When ordered SrS<sub>0.5</sub>Se<sub>0.5</sub> (R3m, no. 160) is calculated with PBEsol, the lowest Γ-point phonon frequency excluding acoustic modes (imaginary reported as negative) is 94.79 cm⁻¹, the orientation-averaged phonon thermal conductivity at 300 K is 4.636 W/m-K, the in-plane (⊥ c) lattice thermal conductivity at 300 K is 4.855 W/m-K, the κ<sub>L</sub>,c(300 K) is 4.199 W/m-K and the orientation-averaged phonon thermal conductivity at 300 K for isotopically pure material is 4.715 W/m-K.